Simulation summary

1. titanium tantalum aluminum carbide (Ti2Ta2AlC3) in P3m1, no. 156: TASK density of states within about 0.4 eV of the Fermi energy 0.256 states/eV per atom
2. Sc-Hf-Nb-Ir compound Sc3Hf2NbIr6 in Cmmm, no. 65: r2SCAN density of states within about 0.4 eV of the Fermi energy 0.621 states/eV per atom